Formula & Space group & Theory & Remark & Total magnetic moment per formula unit [μB] \\
\hline
V2ReOs & Fm-3m & r2SCAN & - & 0.57 \\
Ni15RhSi8O32 & P-1 & r2SCAN+U & - & 0.00 \\
PuPt & R-3m & LDA (VWN) & not the ground state & 4.13 \\
Li2SnS3 & C2/m & HSEsol & - & 0.00 \\
Ti2PtAl3 & P6_3/mmc & HSE06 & another spin order may be lower & 2.97 \\
Zr23TaN12 & Pmm2 & r2SCAN & - & 0.00 \\
LaZnO2 & C2/m & r2SCAN & - & 0.00 \\
NaNb3O8 & Pmmn & r2SCAN & - & 0.00 \\
V2Au3N & P-3m1 & r2SCAN & - & 0.00 \\
Ba6RhAg & R-3 & r2SCAN & - & 0.58 \\
FeCu6Zn5 & Cmmm & r2SCAN & - & 3.19 \\
Zn2CrS4 & Fmm2 & BEEF-vdW & another spin order may be lower & 2.00 \\
MgIn2Se4 & I-4 & HSE06+D3 & - & 0.00 \\
CsTiSe2 & C2/c & HSE06 & other calculations of this phase find no net moment & 1.0 \\
Hf3CS2 & R-3m & r2SCAN & - & 0.00 \\
Cs2Ti2TeSe3 & P1 & PBEsol & another spin order may be lower & 2.0 \\